Simulation summary

BiSb4Te2 [R-3m] by r2SCAN+D4 -> unit cell volume (hexagonal axes) 671.6 Å³, number of formula units Z 3
Br3I3IrLi2 [P1] by HSE06+D3(BJ) -> unit cell volume (Z = 1) 234.4 Å³
ClITe [P1] by rVV10 -> unit cell volume 211.1 Å³, number of formula units Z 2
As5Nb6P [C2] by PET-OMAD-S (machine-learned potential) -> unit cell volume 406.5 Å³, number of formula units Z 2
NiAs-type VS [P63/mmc] by PET-OMat-S (machine-learned potential) -> unit cell volume 53.38 Å³, number of formula units Z 2
CrMnReTa4W [Pmm2] by HSE06 hybrid DFT -> unit cell volume (24 atoms) 371.1 Å³
In3Se2S [P3m1] by r2SCAN+D3(BJ) -> unit cell volume (12 atoms) 341.4 Å³
Ca3GeO5 [P63mc] by r2SCAN meta-GGA -> unit cell volume (18 atoms) 257.4 Å³